Sc2MnGe2 (#127) by DFT-PBEsol (remark: not the ground state) -> magnetic moment 2.36 μB/formula unit
diiron phosphide (Fe2P) (#129) by WC (remark: another spin order may be lower) -> magnetic moment 2.63 μB/formula unit
CuMn2IO6 (#146) by DFT-HSE06 (remark: another spin order may be lower) -> magnetic moment 8.0 μB/formula unit
PdAlO2 (#166) by DFT-r2SCAN -> magnetic moment 0.00 μB/formula unit